Computed values

[DFT (r2SCAN)] KAlSiO4 in P31c, (11-20) surface plane, terminated by O over O and KAlSiO, from the bulk band edges: surface electron affinity = 2.3 eV
[r2SCAN+U] ZnNiP4O12 in C2/c, (11-1) surface plane, terminated by O (out of PO) over P, O, O (out of ZnO), a half-occupied layer of O and 2 O, from the bulk band edges: surface electron affinity = 4.8 eV